Computed values

crystal & symmetry & system & method & result \\
\hline
Zr5Zn & P-62m & +2.25% shear strain between [1-100] and [11-20] & r2SCAN & lowest optical-branch frequency at the BZ center (negative for an imaginary mode) 69.65 cm⁻¹ \\
Ba2CdIn2O6 & C2/m & - & r2SCAN & lowest optical-branch frequency at the BZ center (negative for an imaginary mode) -111.5 cm⁻¹; average high-frequency dielectric constant 4.474; long-wavelength index of refraction (isotropic average) 2.115 \\